First-principles data

C6H5ClN2 (space group P-1) was studied in r²SCAN+D3(BJ) (remark: doubtful), where its average electron effective mass equals 6.60 m₀.
Within r²SCAN, Na2Lu(CO3)(PO4) (space group P21/m) is found to have an average electron effective mass of 0.58 m₀.
ordered MgTe0.2Se0.8 (space group P3m1) was studied in r²SCAN+rVV10, where its average electron effective mass equals 0.26 m₀.
Within r²SCAN, AuBiO4 (space group I-4) is found to have an average electron effective mass of 0.54 m₀.